In3GaV4O16 (C2)
functional: HSE06+BSE
binding energy E_bind of the lowest momentum-direct exciton: 0.413 eV
optical gap (lowest bright exciton): 2.710 eV
index of refraction at 589 nm (excitons included): 2.650